Calculated properties

formula	space group	functional	hole effective mass mh* in the (001) plane [m₀]	hole effective mass along [001] [m₀]
Na2YInBr6	R3	r2SCAN+rVV10	3.2	4.5
K3O8RbS2	P-3m1	r²SCAN	9.4	18